DFT results

Electrons in the conduction band of SeS₂ (C2, no. 5) was studied in HSE06 + SOC, where its Seebeck coefficient at 600 K (doping 1e+18 per cm³) equals -644 μV/K, its Seebeck coefficient at 600 K (doping 1e+19 per cm³) equals -447 μV/K, its Seebeck coefficient at 600 K (doping 1e+20 per cm³) equals -266 μV/K and its Seebeck coefficient at 600 K (doping 1e+21 per cm³) equals -142 μV/K.
Electrons in the conduction band of lithium erbium sulfide (LiErS₂) (R3̄m, no. 166) was studied in r2SCAN + SOC, where its Seebeck coefficient at 600 K (doping 1e+18 per cm³) equals -606 μV/K, its Seebeck coefficient at 600 K (doping 1e+19 per cm³) equals -408 μV/K, its Seebeck coefficient at 600 K (doping 1e+20 per cm³) equals -217 μV/K and its Seebeck coefficient at 600 K (doping 1e+21 per cm³) equals -72 μV/K.
Electrons in BaCdP2O7 (P-1) was studied in r2SCAN + SOC, where its Seebeck coefficient at 600 K (doping 1e+18 per cm³) equals -514 μV/K, its Seebeck coefficient at 600 K (doping 1e+19 per cm³) equals -318 μV/K and its Seebeck coefficient at 600 K (doping 1e+20 per cm³) equals -142 μV/K.
Electrons in CuRhO2 (P63/mmc) was studied in r2SCAN + SOC (remark: The undoped crystal's own electrons and holes change the coefficient by 10 μV/K or more up to 10¹⁸ per cm³ at 900 K, and the second set's often at heavier doping and lower temperature too. Those values hang on the gap, and on giving electrons and holes the same relaxation time. r2SCAN usually makes a gap too narrow. HSE06 gives these bands a gap of 2.25 eV), where its Seebeck coefficient at 600 K (doping 1e+18 per cm³) equals -678 μV/K, its Seebeck coefficient at 600 K (doping 1e+19 per cm³) equals -480 μV/K, its Seebeck coefficient at 600 K (doping 1e+20 per cm³) equals -285 μV/K and its Seebeck coefficient at 600 K (doping 1e+21 per cm³) equals -120 μV/K.
Electrons in the conduction band of Bi₂Si₂O₇ (C2/m, no. 12) was studied in r2SCAN + SOC, where its Seebeck coefficient at 600 K (doping 1e+18 per cm³) equals -564 μV/K, its Seebeck coefficient at 600 K (doping 1e+19 per cm³) equals -367 μV/K, its Seebeck coefficient at 600 K (doping 1e+20 per cm³) equals -181 μV/K and its Seebeck coefficient at 600 K (doping 1e+21 per cm³) equals -56 μV/K.
Holes in Zn2GaO2N (Cmc21) was studied in r2SCAN + SOC, where its Seebeck coefficient at 600 K (doping 1e+18 per cm³) equals 754 μV/K, its Seebeck coefficient at 600 K (doping 1e+19 per cm³) equals 556 μV/K, its Seebeck coefficient at 600 K (doping 1e+20 per cm³) equals 361 μV/K and its Seebeck coefficient at 600 K (doping 1e+21 per cm³) equals 186 μV/K.
Electrons in the conduction band of InP₄N₇ (Pmn2₁, no. 31) was studied in r2SCAN + SOC, where its Seebeck coefficient at 600 K (doping 1e+18 per cm³) equals -711 μV/K, its Seebeck coefficient at 600 K (doping 1e+19 per cm³) equals -514 μV/K, its Seebeck coefficient at 600 K (doping 1e+20 per cm³) equals -322 μV/K and its Seebeck coefficient at 600 K (doping 1e+21 per cm³) equals -147 μV/K.
Within r2SCAN + SOC, p-type transport in zinc antimonide (Zn₃Sb₂) (C2/m, no. 12) (remark: The undoped crystal's own electrons and holes change the coefficient by 10 μV/K or more up to 10²⁰ per cm³ at 300 K, up to 10²⁰ at 600 K and up to 10²⁰ at 900 K, and the second set's often at heavier doping and lower temperature too. Those values, of which some even have their sign reversed, hang on the overlap, and on giving electrons and holes the same relaxation time. r2SCAN can close a real gap. HSE06 gives these bands no gap) is found to have a Seebeck coefficient at 600 K (doping 1e+18 per cm³) of -34 μV/K, a Seebeck coefficient at 600 K (doping 1e+19 per cm³) of -28 μV/K, a Seebeck coefficient at 600 K (doping 1e+20 per cm³) of 29 μV/K and a Seebeck coefficient at 600 K (doping 1e+21 per cm³) of 49 μV/K.
Electrons in the conduction band of indium tungsten oxide (In₂WO₆) (P4₂/mnm, no. 136) was studied in HSE06 + SOC, where its Seebeck coefficient at 600 K (doping 1e+18 per cm³) equals -537 μV/K, its Seebeck coefficient at 600 K (doping 1e+19 per cm³) equals -340 μV/K, its Seebeck coefficient at 600 K (doping 1e+20 per cm³) equals -160 μV/K and its Seebeck coefficient at 600 K (doping 1e+21 per cm³) equals -52 μV/K.
Within r2SCAN + SOC, p-type transport in BaAg₂SiTe₃S (Cm, no. 8) (remark: The undoped crystal's own electrons and holes change the coefficient by 10 μV/K or more up to 10¹⁸ per cm³ at 900 K, and the second set's often at heavier doping and lower temperature too. Those values hang on the gap, and on giving electrons and holes the same relaxation time. r2SCAN usually makes a gap too narrow. HSE06 gives these bands a gap of 1.28 eV) is found to have a Seebeck coefficient at 600 K (doping 1e+18 per cm³) of 481 μV/K, a Seebeck coefficient at 600 K (doping 1e+19 per cm³) of 286 μV/K, a Seebeck coefficient at 600 K (doping 1e+20 per cm³) of 122 μV/K and a Seebeck coefficient at 600 K (doping 1e+21 per cm³) of 67 μV/K.
Within HSE06 + SOC, electrons in the conduction band of SrTi(AsO₄)₂ (C2/m, no. 12) is found to have a Seebeck coefficient at 600 K (doping 1e+18 per cm³) of -664 μV/K, a Seebeck coefficient at 600 K (doping 1e+19 per cm³) of -466 μV/K, a Seebeck coefficient at 600 K (doping 1e+20 per cm³) of -268 μV/K and a Seebeck coefficient at 600 K (doping 1e+21 per cm³) of -86 μV/K.
Within HSE06 + SOC, electrons in the conduction band of full-Heusler Ru₂TiSi is found to have a Seebeck coefficient at 600 K (doping 1e+18 per cm³) of -567 μV/K, a Seebeck coefficient at 600 K (doping 1e+19 per cm³) of -374 μV/K, a Seebeck coefficient at 600 K (doping 1e+20 per cm³) of -188 μV/K and a Seebeck coefficient at 600 K (doping 1e+21 per cm³) of -72 μV/K.
Within r2SCAN + SOC, electrons in the conduction band of mercury cadmium oxide (HgCd₅O₆) (C2/m, no. 12) (remark: The undoped crystal's own electrons and holes change the coefficient by 10 μV/K or more up to 10²⁰ per cm³ at 300 K, up to 10²⁰ at 600 K and up to 10²⁰ at 900 K, and the second set's often at heavier doping and lower temperature too. Those values, of which some even have their sign reversed, hang on the overlap, and on giving electrons and holes the same relaxation time. r2SCAN can close a real gap) is found to have a Seebeck coefficient at 600 K (doping 1e+18 per cm³) of 2 μV/K, a Seebeck coefficient at 600 K (doping 1e+19 per cm³) of 0 μV/K and a Seebeck coefficient at 600 K (doping 1e+20 per cm³) of -17 μV/K.
Electrons in the conduction band of orthorhombic CaBi₂Ta₂O₉ was studied in HSE06 + SOC, where its Seebeck coefficient at 600 K (doping 1e+18 per cm³) equals -603 μV/K, its Seebeck coefficient at 600 K (doping 1e+19 per cm³) equals -405 μV/K, its Seebeck coefficient at 600 K (doping 1e+20 per cm³) equals -212 μV/K and its Seebeck coefficient at 600 K (doping 1e+21 per cm³) equals -83 μV/K.
P-type transport in stillwellite-type BaBPO₅ was studied in HSE06 + SOC, where its Seebeck coefficient at 600 K (doping 1e+18 per cm³) equals 695 μV/K, its Seebeck coefficient at 600 K (doping 1e+19 per cm³) equals 497 μV/K, its Seebeck coefficient at 600 K (doping 1e+20 per cm³) equals 300 μV/K and its Seebeck coefficient at 600 K (doping 1e+21 per cm³) equals 108 μV/K.
Electrons in the conduction band of strontium indium oxide (Sr₃In₂O₆) (I4/mmm, no. 139) was studied in HSE06 + SOC, where its Seebeck coefficient at 600 K (doping 1e+18 per cm³) equals -461 μV/K, its Seebeck coefficient at 600 K (doping 1e+19 per cm³) equals -268 μV/K and its Seebeck coefficient at 600 K (doping 1e+20 per cm³) equals -107 μV/K.